DFT results

| crystal | symmetry | functional | unit cell volume (Z = 1) [Å³] | volume per atom [Å³] |
|---|---|---|---|---|
| La$_2$AgAl$_7$ | P$\bar{4}$m2, No. 115 | r2SCAN | 211.4 | 21.14 |